Calculated properties

Calculations on TiGeSe [P4/nmm] with DFT-r2SCAN yield a cell volume of 102.5 Å³ and a number of atoms in the cell of 6.
With DFT-r2SCAN, we obtain for BiRuO₃ [R3c] a cell volume (hexagonal axes, 30 atoms) of 364.2 Å³ and a volume per atom of 12.14 Å³.
With BEEF-vdW, we obtain for calcite-type FeBO₃ a unit-cell volume (hexagonal axes, 30 atoms) of 279.3 Å³.
With DFT-r2SCAN, we obtain for La₅CeTaN₈ [Immm] a cell volume of 530.4 Å³ and a number of formula units Z of 2.
Calculations on HfMo₃C₂N₂ [C2/m] with PET-OMat-S (machine-learned potential) yield a unit-cell volume of 174.5 Å³ and a number of atoms in the cell of 16.
Calculations on Cs₂CuNbSe₄ [Fddd] with vdW-DF3-opt2 yield a unit cell volume (64 atoms) of 2088 Å³.
With r²SCAN+SOC, we obtain for Sr₃Ga₂SnGe [Imm2] a unit cell volume of 409.0 Å³, a number of atoms in the cell of 14 and a volume per atom of 29.21 Å³.
With r²SCAN+rVV10, we obtain for 1T-NbSe₂ a volume of the unit cell of 66.23 Å³ and a number of atoms in the cell of 3.
Calculations on BaBiSbB2O7 [R3] with DFT-HSE06 yield a volume of the unit cell (hexagonal axes, Z = 3) of 510.5 Å³.
Calculations on Sr₂Ag₃ [Immm] with DFT-r2SCAN yield a unit cell volume of 274.7 Å³, a number of formula units Z of 2 and a volume per atom of 27.47 Å³.
Calculations on chalcopyrite ZnSnAs₂ with DFT-HSE06 yield a unit-cell volume (16 atoms) of 408.3 Å³.
With DFT-r2SCAN, we obtain for CaTaSbO₆ [P-31c] a cell volume V of 241.0 Å³, a number of atoms in the cell of 18 and a volume per atom of 13.39 Å³.
Calculations on PbCdZnF₆ [P-31c] with DFT-r2SCAN yield a cell volume of 280.1 Å³ and a number of formula units Z of 2.
With DFT-PBEsol, we obtain for BaMnFeAs₂ [I-4m2] (remark: doubtful) a volume of the conventional unit cell (Z = 2) of 197.9 Å³.
Calculations on Zr₂O₃Se [P4/nmm] with r²SCAN+rVV10 yield a cell volume V (12 atoms) of 167.5 Å³ and a volume per atom of 13.96 Å³.
Calculations on CuAu-type In₀.₅Ga₀.₅As with DFT-PBEsol yield a cell volume V (4 atoms) of 101.6 Å³.
Calculations on EuPtCd [Pnma] with DFT-r2SCAN yield a volume of the conventional unit cell of 276.6 Å³ and a number of formula units Z of 4.
With rev-vdW-DF2, we obtain for Nb₂SnS₂Se₄ [P3m1] a cell volume of 203.1 Å³ and a number of formula units Z of 1.
With DFT-r2SCAN, we obtain for RbAcSe2 [P63/mmc] a conventional cell volume (8 atoms) of 293.7 Å³.
Calculations on InB4N4P [R3m] with DFT-HSE06 yield a unit-cell volume (hexagonal axes, 30 atoms) of 257.4 Å³.
With MACE-MPA-0 (machine-learned potential), we obtain for eta2-AlCu a volume of the unit cell of 280.7 Å³ and a number of formula units Z of 10.
Calculations on AlB2-type UB₂ with BLYP yield a volume of the conventional unit cell (Z = 1) of 34.86 Å³.
With PET-OMat-S (machine-learned potential), we obtain for CrPtTe₂ [P-3m1] a unit cell volume (4 atoms) of 87.58 Å³ and a volume per atom of 21.89 Å³.
Calculations on RhCd₂ [P4/mmm] with r²SCAN+rVV10 yield a unit cell volume (3 atoms) of 61.14 Å³.
With r²SCANh, we obtain for GdAgGe [P-62m] a conventional cell volume of 189.9 Å³ and a number of atoms in the cell of 9.
Calculations on ordered Ta₀.₅Nb₀.₅C [R-3m] with PET-OMat-S (machine-learned potential) yield a unit cell volume (hexagonal axes) of 136.0 Å³ and a number of atoms in the cell of 12.
With BEEF-vdW, we obtain for VPd2Cu [Cmmm] a unit cell volume of 114.1 Å³, a number of formula units Z of 2 and a volume per atom of 14.26 Å³.
With DFT-PBEsol, we obtain for Y₂MnAl₄Ge₂ [I4/mmm] a unit cell volume (Z = 2) of 331.2 Å³ and a volume per atom of 18.40 Å³.
With DFT-r2SCAN, we obtain for NbO₂F [Cm] a cell volume V (Z = 6) of 394.1 Å³ and a volume per atom of 16.42 Å³.
With DFT-r2SCAN, we obtain for MnZrGeN3 [C2] a unit cell volume of 1740 Å³, a number of formula units Z of 24 and a volume per atom of 12.08 Å³.
With r²SCAN+rVV10, we obtain for Eu [Cmme] a unit cell volume (4 atoms) of 166.8 Å³.
Calculations on Zr₃C₂Te [P-3m1] with DFT-r2SCAN yield a cell volume V (Z = 1) of 99.48 Å³.